DFT results

## Fe3VO6 in C2
r²SCAN+U results
volume of the conventional unit cell: 437.2 Å³
number of formula units Z: 4
volume per atom: 10.93 Å³

## monoclinic Y2UPu3N6 in No. 12
r²SCAN results
volume of the conventional unit cell: 360.0 Å³
number of atoms in the cell: 24

## orthorhombic Mn3Co2PtRu2 in No. 42
GGA-PBEsol results
remark: not the ground state
volume of the conventional unit cell (Z = 4): 382.9 Å³

## orthorhombic Fe2CoPt3 in No. 65
r²SCAN results
volume of the conventional unit cell: 329.6 Å³
number of formula units Z: 4